{"formula": "Ba4TiN4", "sg": "P-1, No. 2", "case": "H interstitial, at the chemical potentials of the host's decomposition phases", "xc": "r2SCAN with HSE06 band edges", "defect formation energy ΔHD,q (q = +1, EF = EV) [eV]": -0.56, "defect formation energy ΔHD,q (q = 0, EF = EV) [eV]": 0.74, "defect formation energy ΔHD,q (q = -1, EF = EV) [eV]": 1.54}
{"formula": "Zr3Ti3CoAs2", "sg": "P-62m, No. 189", "xc": "DFT-r2SCAN", "ħω_p [eV]": 2.77, "root-mean-square Fermi velocity [×10⁵ m/s]": 2.25, "product of resistivity and mean free path [×10⁻¹⁶ Ω m²]": 15.4, "ħω_p,min [eV]": 1.84, "ħω_p (max) [eV]": 4.03, "ρ × λ (best axis) [×10⁻¹⁶ Ω m²]": 7.42}
{"formula": "NaAc(CO3)2", "sg": "Pmc21", "xc": "DFT-r2SCAN", "modulus of rigidity [GPa]": 31.2, "modulus of elasticity in tension [GPa]": 81.4, "Poisson's coefficient ν": 0.31, "density [g/cc]": 4.82, "bulk modulus under hydrostatic loading [GPa]": 69.4, "universal elastic anisotropy index": 0.65}
{"formula": "Li2AgPtF8", "sg": "Cmmm, No. 65", "xc": "DFT-r2SCAN", "net spin moment [μB per atom]": 0.00}
{"formula": "Ti2Co2Ir2ZnIn", "sg": "P-4m2, No. 115", "xc": "DFT-r2SCAN", "remark": "metallic, and in good metals electrons carry most of the heat", "bulk/shear modulus ratio": 2.61, "longitudinal speed of sound [km/s]": 5.04, "transverse sound velocity [km/s]": 2.54, "mean acoustic wave velocity [km/s]": 2.85, "Debye temperature θD [K]": 350, "minimum lattice thermal conductivity [W/mK]": 0.96}
{"formula": "Ca4SnS5", "sg": "I4, No. 79", "xc": "r2SCAN + spin-orbit coupling", "ratio of electrical conductivity to relaxation time at 900 K without doping [×10¹⁸ per Ω m s]": 0.00070}
{"formula": "GaSe2", "sg": "P1", "case": "Ga vacancy, site 1a at 0 0 0", "xc": "r2SCAN+rVV10 with HSE06 band edges", "remark": "further charges may be stable", "ZPL of the conduction-band-to-defect transition (initial charge state -1) [eV]": 1.05, "Franck–Condon relaxation energy on electron trapping by the -1 charge state [eV]": 0.22, "mean phonon energy of the q → q − 1 electron-capture transition with q = -1 [meV]": 15, "Huang–Rhys factor (lower bound) for electron capture in the -1 charge state": 14.5, "free-to-bound emission peak (radiative electron capture, initial q = -1) [eV]": 0.83}
{"formula": "InUS4", "sg": "P2/m, No. 10", "xc": "r2SCAN+rVV10", "electron effective mass me* along the a direction [mₑ]": 10}